Calculated properties

| Formula | Space group | Case | Functional | Remark | Result |
|---|---|---|---|---|---|
| Y3C (yttrium carbide) | Immm, no. 71 | - | optB86b-vdW | - | atomic volume 24.9 Å³/atom |
| SrClBr | R-3m, no. 166 | under biaxial strain of +0.5% in the (11-20) plane | DFT (PBEsol) | without LO-TO splitting | highest optical phonon frequency at Γ 172 1/cm |